BaO5Y2Zn in I4/mcm | r²SCAN | electronic contribution to the dielectric constant 4.29 | frequency of the softest optical mode at the Brillouin-zone center 89 cm⁻¹ | maximum phonon frequency ω_max at Γ (with NAC) 688 cm⁻¹
Au2B2S3Se in C2 | HSE06 | electronic contribution to the dielectric constant 8.43 | optical index n 2.90 | optical birefringence 0.285 | sub-bandgap reflectance 0.238 | electronic polarizability 22.8 Å³ per formula unit
BaCoO6Te in C2 | r2SCAN+U and HSE06 | electronic contribution to the dielectric constant 4.13 | ionic dielectric constant ε_ion 7.42 | optical index n 2.03 | optical birefringence 0.351 | sub-bandgap reflectance 0.116 | electronic polarizability 15.8 Å³ per formula unit
NiGaO3 in P-1 | r2SCAN+U and HSE06 | electronic contribution to the dielectric constant 5.94 | ionic dielectric constant ε_ion 6.93 | optical index n 2.44 | optical birefringence 0.413 | sub-bandgap reflectance 0.175 | electronic polarizability 7.01 Å³ per formula unit
rhodonite (MnO3Si) in P-1 | HSE06 | electronic contribution to the dielectric constant 2.99 | optical index n 1.73 | optical birefringence 0.014 | sub-bandgap reflectance 0.072 | electronic polarizability 5.55 Å³ per formula unit; vs experimental value: refractive index = 1.733 (rhodonite, at 589 nm), size of the birefringence = 0.014 (rhodonite, natural gem mineral)
CdI2-type I2Mg | r2SCAN and r2SCAN+rVV10 | electronic contribution to the dielectric constant 3.97 | ionic dielectric constant ε_ion 3.17 | optical index n 1.99 | optical birefringence 0.108 | sub-bandgap reflectance 0.110 | electronic polarizability 12.2 Å³ per formula unit
Cl6Cs2Ta in Fm-3m | r2SCAN+rVV10 and HSE06 | electronic contribution to the dielectric constant 3.01 | ionic dielectric constant ε_ion 2.27 | optical index n 1.73 | optical birefringence 0.000 | sub-bandgap reflectance 0.072 | electronic polarizability 25.5 Å³ per formula unit
Sn(PO4)F in Pnma | HSE06 | electronic contribution to the dielectric constant 2.64 | optical index n 1.62 | optical birefringence 0.081 | sub-bandgap reflectance 0.057 | electronic polarizability 7.56 Å³ per formula unit